Simulation summary

| crystal | space group | theory | result |
|---|---|---|---|
| Mg₂NiAg | No. 123 | r²SCAN | convex hull distance ΔE_hull 42 meV/atom; cohesive energy Ec 2.87 eV per atom; Fermi-level density of states 0.34 per eV per atom; γ_band 3.20 mJ/(mol K²); crystal density 5.62 g/cm3 |
| La₆Au₂CO | No. 14 | r²SCAN | convex hull distance ΔE_hull 0.0 meV/atom; cohesive energy Ec 5.15 eV per atom; Fermi-level density of states 0.60 per eV per atom; γ_band 14.2 mJ/(mol K²); crystal density 7.97 g/cm3; formation energy per atom including spin-orbit coupling -1.082 eV per atom |